## AgGaTe$_2$ (silver gallium ditelluride) (P$\bar{4}$m2, #115), hole carriers
HSE06 + SOC results
maximum S²σ/τ at 300 K: 5.3 ×10¹⁰ W/(m K² s)
maximum S²σ/τ at 600 K: 21 ×10¹⁰ W/(m K² s)
maximum S²σ/τ at 900 K: 44 ×10¹⁰ W/(m K² s)

## Mg2TiSnO6 (R3), electrons
HSE06 + SOC results
maximum S²σ/τ at 300 K: 15 ×10¹⁰ W/(m K² s)
maximum S²σ/τ at 600 K: 29 ×10¹⁰ W/(m K² s)
maximum S²σ/τ at 900 K: 34 ×10¹⁰ W/(m K² s)

## NaPrTiO4 (P4/nmm), holes
r2SCAN + SOC results
maximum S²σ/τ at 300 K: 19 ×10¹⁰ W/(m K² s)
maximum S²σ/τ at 600 K: 35 ×10¹⁰ W/(m K² s)
maximum S²σ/τ at 900 K: 46 ×10¹⁰ W/(m K² s)

## Na$_2$Mg(SO$_3$)$_2$·2H$_2$O (P$\bar{1}$, #2), hole carriers
HSE06 + SOC results
remark: The holes are so heavy that they may hop rather than move in bands, which the calculation assumes
maximum S²σ/τ at 300 K: 4.1 ×10¹⁰ W/(m K² s)
maximum S²σ/τ at 600 K: 3.1 ×10¹⁰ W/(m K² s)
maximum S²σ/τ at 900 K: 3.8 ×10¹⁰ W/(m K² s)

## AsSbTe$_3$ (C2/m, #12), CB electrons
r2SCAN + SOC results
remark: The undoped crystal's own electrons and holes change the coefficient by 10 μV/K or more up to 10¹⁸ per cm³ at 300 K, up to 10¹⁹ at 600 K and up to 10²⁰ at 900 K, and the second set's often at heavier doping and lower temperature too. Those values hang on the gap, and on giving electrons and holes the same relaxation time. r2SCAN usually makes a gap too narrow. HSE06 gives these bands a gap of 0.35 eV
maximum PF/τ at 300 K with a Seebeck coefficient of at least 100 μV/K in magnitude: 9.3 ×10¹⁰ W/(m K² s)

## La2Ag2O2SeS (P4mm), holes
HSE06 + SOC results
maximum S²σ/τ at 300 K: 6.4 ×10¹⁰ W/(m K² s)
maximum S²σ/τ at 600 K: 18 ×10¹⁰ W/(m K² s)
maximum S²σ/τ at 900 K: 29 ×10¹⁰ W/(m K² s)

## orthorhombic yttrium trifluoride (Pnma, #62), CB electrons
r2SCAN + SOC results
maximum S²σ/τ at 300 K: 16 ×10¹⁰ W/(m K² s)
maximum S²σ/τ at 600 K: 26 ×10¹⁰ W/(m K² s)
maximum S²σ/τ at 900 K: 28 ×10¹⁰ W/(m K² s)

## AgPt$_2$S$_4$ (P2/m, #10), CB electrons
r2SCAN + SOC results
remark: The undoped crystal's own electrons and holes change the coefficient by 10 μV/K or more up to 10¹⁸ per cm³ at 600 K and up to 10¹⁹ at 900 K, and the second set's often at heavier doping and lower temperature too. Those values hang on the gap, and on giving electrons and holes the same relaxation time. r2SCAN usually makes a gap too narrow. HSE06 gives these bands a gap of 1.12 eV
maximum PF/τ at 300 K with a Seebeck coefficient of at least 100 μV/K in magnitude: 7.1 ×10¹⁰ W/(m K² s)